Computed values

Task: estimate the GGA-PBE result for NbV2Si6 (C222).
Answer: volume of the unit cell 243.9 Å³ and number of formula units Z 2

Task: estimate the GGA-PBEsol result for Ga3As2N (Cmc2_1).
Answer: volume of the unit cell 433.2 Å³, number of atoms in the cell 24 and volume per atom 18.05 Å³

Task: estimate the r²SCAN result for Sc2SnO (Pnma).
Answer: volume of the unit cell 311.4 Å³, number of formula units Z 4 and volume per atom 19.46 Å³

Task: estimate the r²SCAN result for SrMg(TeO3)2 (Pnma).
Answer: volume of the unit cell (40 atoms) 663.6 Å³ and volume per atom 16.59 Å³

Q: What does GGA-PBE give for BaMn4O8 (R-3m)?
A: The volume of the unit cell (hexagonal axes) is 541.3 Å³ and the number of atoms in the cell is 39.

Q: What does PET-OMat-S (machine-learned potential) give for W9Cu (Cmmm)?
A: The volume of the unit cell (Z = 2) is 316.4 Å³ and the volume per atom is 15.82 Å³.

Q: What does PBE+D3(BJ) give for BiSbTe3 (R-3m)?
A: The volume of the unit cell (hexagonal axes) is 975.6 Å³, the number of atoms in the cell is 30 and the volume per atom is 32.52 Å³.

Task: estimate the GGA-PBEsol result for Cu5CoPt2Ni6 (Cm).
Answer: volume of the unit cell (Z = 2) 322.4 Å³

Q: What does PET-OMat-S (machine-learned potential) give for WFe4 (I4/m)?
A: The volume of the unit cell (Z = 2) is 115.7 Å³.

Q: What does GGA-PBE give for Cu2MgSiO4 (P-3m1)?
A: The volume of the unit cell is 87.92 Å³ and the number of formula units Z is 1.

Q: What does BEEF-vdW give for Ta8ZrNb (P-1)?
A: The volume of the unit cell (10 atoms) is 187.6 Å³ and the volume per atom is 18.76 Å³.

Q: What does GGA-PBE give for ZnSO4 (I-4)?
A: The volume of the unit cell (Z = 2) is 190.8 Å³ and the volume per atom is 15.90 Å³.

Q: What does r²SCAN give for Sm4RhTl (F-43m)?
A: The volume of the unit cell is 2684 Å³, the number of atoms in the cell is 96 and the volume per atom is 27.96 Å³.

Q: What does r²SCAN give for MgCrO4 (I4_1/a)?
A: The volume of the unit cell is 248.9 Å³ and the number of formula units Z is 4.

Q: What does vdW-DF-cx give for TaOBr2 (C2/m)?
A: The volume of the unit cell (16 atoms) is 360.6 Å³.

Task: estimate the r2SCAN+rVV10 result for WVSe2Te2 (P3m1).
Answer: volume of the unit cell 138.8 Å³ and number of atoms in the cell 6